According to hybrid DFT (HSE06), Pb4SSe2Te [Cmmm, no. 65] has a volume per atom of 29.9 Å^3/atom. At the DFT (r2SCAN) level, N5O3RaTi5Zr [I4/mmm, no. 139] shows a heat of formation of -2.40 eV/atom. At the DFT (r2SCAN) level, Cu2PdTe2Se [C2/m] shows a mean Bader effective charge QB of Cu of 0.28 e, a mean Bader effective charge QB of Pd of -0.01 e, a mean Bader effective charge QB of Te of -0.06 e and a mean Bader effective charge QB of Se of -0.42 e. According to hybrid DFT (HSE06), Ba2HfO6Ti [P4mm, no. 99] has a computed VBM–CBM gap of 4.05 eV. In the lab, BaHf0.5Ti0.5O3 (alloy, amorphous) shows an optical gap of 4.6 eV (film, spectroscopic ellipsometry). At the r²SCAN+U shifted to the HSE06 gap level, BiMnPaO6 [P312] shows a refractive index in the long-wavelength limit of 2.52, an electronic dielectric constant of 6.33, a real refractive index (589 nm) of 2.77, a long-wavelength Δn of 0.069, a 589 nm birefringence of 0.020 and a direct absorption onset at α = 1 μm⁻¹ of 2.02 eV. According to r²SCAN+rVV10, Pmmn Cu3Ge(001) on I4/mmm ZrH2(101) has a W_sep of 2.03 J m-2, a shortest nearest-neighbour distance across the interface of 1.70 Å and a contact potential difference Φ(film) − Φ(substrate) of 0.897 eV. According to DFT (r2SCAN), La3In2Sn [P-3m1] has a density of states at the Fermi energy of 0.45 per eV per atom. According to DFT (r2SCAN), RhIn5 [Pmma] has an interband part of Im ε(ω) at a photon energy of 3 eV of 15 and an interband part of Im ε(ω) at a photon energy of 5 eV of 4.6. According to r²SCAN for the defects, against the other code's G0W0 band edges, CrVO4-type indium orthophosphate has a p-type limit of EF − EV(G0W0) of 1.67 eV and an n-type dopability limit EC − EF (EC from one-shot GW) of -0.30 eV. At the DFT (r2SCAN) level, Cu2Ge2Sr [I4/mmm, no. 139] shows an average on-site force constant of Sr of 88 N/m, an average on-site force constant of Cu of 72 N/m and an average on-site force constant of Ge of 116 N/m. At the r²SCAN shifted to the HSE06 gap + SOC level, K2PbI4 [Cmmm] shows a refractive index in the long-wavelength limit of 1.99, an electronic dielectric constant of 3.98, a real refractive index (589 nm) of 2.13, a long-wavelength Δn of 0.068, a 589 nm birefringence of 0.109 and an Abbe's number of 8.4. At the DFT (r2SCAN) level, Al3Mg2Si2 [C2/m, no. 12] shows a bandwidth of hyperbolic dispersion of 0.00 eV and an average imaginary part of the interband relative permittivity (800–2500 nm) of 54.